Computed values

When Sc2RhSi3 in P63/mmc is calculated with r2SCAN meta-GGA, the K0 is 124 GPa.

When AlNb4O10 in P42/mnm (double counting: following, bands: r2scan, kelvin: 600) is calculated with r2SCAN+DMFT at 600 K, paramagnetic, the energy gap from paramagnetic DMFT is 0.0 eV, the DMFT mass renormalization is 1.34, the DMFT electronic specific heat coefficient per formula unit is 32.0 mJ/(mol K²), the largest long-lived local moment of the paramagnet along a single axis from dynamical mean-field theory is 0.26 μB and the maximum instantaneous local moment along a single axis (DMFT) is 1.38 μB.

We ran HSE06 hybrid DFT on Na2HfS3 in Fddd and found that its computed smallest direct band-gap energy Eg,dir is 3.02 eV, its ρ_calc is 4.29 g/cc and its energy relative to the most stable decomposition products is 7 meV per atom.

When LaV2Ge2 in I4/mmm is calculated with r2SCAN meta-GGA, the electric field gradient Vzz at La is -6.86 ×10²¹ V/m², the electric field gradient asymmetry η at the lanthanum nucleus is 0.00, the abs(CQ) for La is 34.2 MHz, the highest zero-field quadrupole resonance frequency of the La nuclei is 7.32 MHz, the electric field gradient Vzz at V is -0.13 ×10²¹ V/m² and the electric field gradient asymmetry η at the vanadium nucleus is 0.00.

We ran r2SCAN meta-GGA on LiScSnF6 in P312 and found that its electron mass m* in the basal (ab) plane is 1.3 m_e and its electron effective mass along the c axis is 1.4 m_e.

When Ba5YSe6 in C2/m is calculated with r2SCAN+rVV10, the elastic stiffness C11 is 79.9 GPa, the elastic stiffness C12 is 24.5 GPa, the elastic stiffness C13 is 33.9 GPa, the elastic stiffness C22 is 79.9 GPa, the elastic stiffness C23 is 33.6 GPa and the elastic stiffness C33 is 69.8 GPa.

When a-Ga0.8Sc0.2O1.09N0.27 on a GaN substrate is calculated with r2SCAN meta-GGA (remark: a learned potential made the glass), the gate insulator density ρ_ins is 4.756 g/cc and the insulator ε∞ is 3.915.

When C12H12Cl4Cu2N6 in C2/c is calculated with r2SCAN+rVV10, the elastic stiffness C44 is 5.7 GPa, the elastic stiffness C55 is 9.7 GPa, the elastic stiffness C66 is 11.2 GPa, the elastic stiffness C15 is 4.1 GPa, the elastic stiffness C25 is 3.6 GPa and the elastic stiffness C35 is 6.8 GPa.

We ran HSE06 hybrid DFT on RbKRhF6 in P3m1 and found that its computed smallest direct band-gap energy Eg,dir is 2.38 eV.

When Ba3CoTc2O9 in C2/m is calculated with r2SCAN+U, the average volume per atom is 13.1 Å³/atom.

We ran r2SCAN+rVV10 on P-3m1 Co2AlSi2(0001) on Fd-3m Si(111) and found that its shortest interatomic distance across the interface is 2.28 Å.

We ran r2SCAN+rVV10 on CsBa2I5 in Immm and found that its computed minimum direct band gap with spin-orbit coupling is 3.29 eV.

When N replacing O (N_O) (4-fold site) in Ti3O4 in I4/mmm (1-in-20 replacement) is calculated with r2SCAN+D3(BJ)-ATM, the substitution energy is 2.22 eV.

We ran r2SCAN+rVV10 on Ba2SiTe2S2 in P21/m and found that its elastic stiffness C11 is 52.8 GPa, its elastic stiffness C12 is 19.3 GPa, its elastic stiffness C13 is 21.7 GPa, its elastic stiffness C22 is 64.6 GPa, its elastic stiffness C23 is 19.1 GPa and its elastic stiffness C33 is 56.0 GPa.

We ran r2SCAN meta-GGA on Cu2Zn3Se5 in R3m and found that its energy width ΔE of the transparent range above the lowest plasmon resonance is 0.00 eV, its energy width of the hyperbolic regime is 0.39 eV, its C* (CIE L*C*h) is 17, its lightness index L* is 35, its a* is -5 and its CIE b* is -16.

We ran r2SCAN meta-GGA on Y3Rh2IrZn3 in P-62m and found that its Y 4d contribution to N(EF) in states per eV per Y atom is 0.60, its Rh 4d contribution to N(EF) in states per eV per Rh atom is 0.32, its Ir 5d contribution to N(EF) in states per eV per Ir atom is 0.31 and its Zn 3d contribution to N(EF) in states per eV per Zn atom is 0.010.

When In4BiSb2Se in I-42m is calculated with rev-vdW-DF2, the electronic DOS in a window of about ±0.4 eV centered on the Fermi energy is 0.286 states/eV per atom.

When In2SeS in Pmn21 is calculated with DFT (PBEsol) (remark: doubtful: it relaxed to a cell whose proportions differ from the given one's by over 8%), the lowest zone-center optical phonon frequency (negative if imaginary) is 35.02 1/cm, the one-third of the trace of the high-frequency dielectric tensor is 12.23, the orientation-averaged phonon thermal conductivity at 300 K is 2.855 W/m·K, the orientation-averaged phonon thermal conductivity at 300 K for isotopically pure material is 2.870 W/m·K and the long-wavelength index of refraction (isotropic average) is 3.498.

We ran r2SCAN meta-GGA on Rb3Er(PO4)2 in P-3m1 (remark: has imaginary modes) and found that its εs is 10.9.

We ran r2SCAN meta-GGA on Hf4ZnGa3 in Pmm2 and found that its R(450 nm) is 33 %, its R(550 nm) is 42 %, its R(633 nm) is 51 % and its R(650 nm) is 52 %.

When Hf3Zn11 in Immm is calculated with r2SCAN meta-GGA, the shortest Zn–Zn distance is 2.40 Å and the minimum Hf–Zn interatomic distance is 2.88 Å.

We ran DFT (PBEsol) on Ca2Pt2In in C2/c and found that its electronic DOS in a window of about ±0.4 eV centered on the Fermi energy is 0.386 states/eV per atom.

When Ag2Te3S in Cc is calculated with HSE06 hybrid DFT, the computed band gap Eg is 0.40 eV.

We ran r2SCAN meta-GGA on ScMg5In6 in Immm and found that its electric field gradient Vzz at Sc is -0.46 ×10²¹ V/m², its electric field gradient asymmetry η at the scandium nucleus is 0.33, its abs(CQ) for Sc is 2.47 MHz and its highest zero-field quadrupole resonance frequency of the Sc nuclei is 0.523 MHz.

When MgAg6Zn in P4/mmm is calculated with r2SCAN meta-GGA, the density of states at the Fermi energy is 0.28 per eV per atom.

When ScZnPS in P3m1 is calculated with r2SCAN meta-GGA, the ρ_calc is 3.72 g/cc, the energy relative to the most stable decomposition products is 25 meV per atom and the crystal binding energy relative to isolated atoms is 4.27 eV/atom.

When Fm-3m K2SiF6(110) on Pnma YScO3(001) is calculated with r2SCAN+rVV10 with HSE06 band edges, the valence band offset Ev(K2SiF6) − Ev(YScO3) is -5.00 eV and the conduction band offset Ec(K2SiF6) − Ec(YScO3) is -1.10 eV.

We ran r2SCAN meta-GGA on substitutional Al on the Si site at the MoSi2(001)/Si(110) interface (0.8×10¹⁴ atoms/cm²) (remark: the contact is strongly strained; the reference site may not be converged; an idealized interface; this method failed its lab check) and found that its segregation energy relative to bulk silicon is -1.51 eV and its bulk-to-interface segregation energy ΔE_seg (MoSi2 bulk reference) is -0.49 eV.

When Y6Rh5In in Immm is calculated with r2SCAN meta-GGA, the minimum Y–Rh interatomic distance is 2.94 Å and the minimum Y–In interatomic distance is 3.08 Å.

We ran r2SCAN+rVV10 on UO2Br in Cmcm and found that its U-projected spin moment magnitude from a calculation with spin-orbit coupling is 0.79 μB.

When La2ScPd4Al3 in P-4m2 is calculated with r2SCAN meta-GGA, the density of states at the Fermi energy is 0.65 per eV per atom.

We ran r2SCAN meta-GGA on CdGa4Bi4Se in R3m and found that its average volume per atom is 31.4 Å³/atom.